{"formula": "InGa2P2Sb", "sg": "P3m1", "xc": "PET-MAD-S 1.6 (machine-learned potential)", "unit cell volume [Å³]": 147.6, "number of formula units Z": 1}